Calculated properties

r2SCAN run on BaZn (space group Pm-3m, #221) finished: 1D u_rms(Ba) at 0 K = 0.046 Å, 1D u_rms(Zn) at 0 K = 0.062 Å
r2SCAN+rVV10 run on Sn2SiS4 (space group P21/c, #14) finished: 1D u_rms(Sn) at 0 K = 0.049 Å, 1D u_rms(Si) at 0 K = 0.051 Å, 1D u_rms(S) at 0 K = 0.057 Å
r2SCAN run on LiMoRuGa (space group F-43m) finished: 1D u_rms(Li) at 0 K = 0.077 Å, 1D u_rms(Mo) at 0 K = 0.032 Å, 1D u_rms(Ru) at 0 K = 0.032 Å, 1D u_rms(Ga) at 0 K = 0.039 Å
r2SCAN run on Mg2Co3CrS8 (space group R-3m, #166) finished: 1D u_rms(Mg) at 0 K = 0.055 Å, 1D u_rms(Co) at 0 K = 0.038 Å, 1D u_rms(Cr) at 0 K = 0.041 Å, 1D u_rms(S) at 0 K = 0.047 Å
r2SCAN run on Ba2YAuO6 (space group Fm-3m, #225) finished: 1D u_rms(Ba) at 0 K = 0.037 Å, 1D u_rms(Y) at 0 K = 0.033 Å, 1D u_rms(Au) at 0 K = 0.024 Å, 1D u_rms(O) at 0 K = 0.062 Å
r2SCAN run on Ca2MgPt2 (space group Immm, #71) finished: 1D u_rms(Ca) at 0 K = 0.052 Å, 1D u_rms(Mg) at 0 K = 0.057 Å, 1D u_rms(Pt) at 0 K = 0.035 Å
r2SCAN run on V3GaN (space group Cmcm, #63) finished: 1D u_rms(V) at 0 K = 0.040 Å, 1D u_rms(Ga) at 0 K = 0.038 Å, 1D u_rms(N) at 0 K = 0.050 Å
r2SCAN+U run on CaCoTeO6 (space group C2, #5) finished: 1D u_rms(Ca) at 0 K = 0.048 Å, 1D u_rms(Co) at 0 K = 0.034 Å, 1D u_rms(Te) at 0 K = 0.029 Å, 1D u_rms(O) at 0 K = 0.054 Å
r2SCAN run on NaLa2(CO3)3F (space group P-6m2) finished: 1D u_rms(Na) at 0 K = 0.067 Å, 1D u_rms(La) at 0 K = 0.033 Å, 1D u_rms(C) at 0 K = 0.052 Å, 1D u_rms(O) at 0 K = 0.063 Å, 1D u_rms(F) at 0 K = 0.074 Å
r2SCAN+rVV10 run on MgCd3Te4 (space group Amm2, #38) finished: 1D u_rms(Mg) at 0 K = 0.064 Å, 1D u_rms(Cd) at 0 K = 0.049 Å, 1D u_rms(Te) at 0 K = 0.043 Å
r2SCAN+rVV10 run on Ba2TeS (space group R-3m, #166) finished: 1D u_rms(Ba) at 0 K = 0.041 Å, 1D u_rms(Te) at 0 K = 0.042 Å, 1D u_rms(S) at 0 K = 0.059 Å
r2SCAN+U run on triclinic nickel(II) metavanadate finished: 1D u_rms(Ni) at 0 K = 0.040 Å, 1D u_rms(V) at 0 K = 0.037 Å, 1D u_rms(O) at 0 K = 0.057 Å
r2SCAN+rVV10 run on In2AlSb3 (space group I-4m2, #119) finished: 1D u_rms(In) at 0 K = 0.043 Å, 1D u_rms(Al) at 0 K = 0.056 Å, 1D u_rms(Sb) at 0 K = 0.040 Å
r2SCAN run on double perovskite strontium copper tellurate finished: 1D u_rms(Sr) at 0 K = 0.041 Å, 1D u_rms(Cu) at 0 K = 0.040 Å, 1D u_rms(Te) at 0 K = 0.028 Å, 1D u_rms(O) at 0 K = 0.060 Å
r2SCAN run on BaBiGaO4 (space group P21/m, #11) finished: 1D u_rms(Ba) at 0 K = 0.041 Å, 1D u_rms(Bi) at 0 K = 0.036 Å, 1D u_rms(Ga) at 0 K = 0.041 Å, 1D u_rms(O) at 0 K = 0.067 Å
r2SCAN run on tellurium(VI) oxide (TeO3) (space group R-3c, #167) finished: 1D u_rms(Te) at 0 K = 0.026 Å, 1D u_rms(O) at 0 K = 0.053 Å